At the r2SCAN+rVV10 level, Ga2SnBi2 (I4/mmm) shows a heat of formation of 0.18 eV/atom.

According to r²SCAN, Ca₃Au₃Zn (C2/m, no. 12) has a heat of formation of -0.75 eV/atom.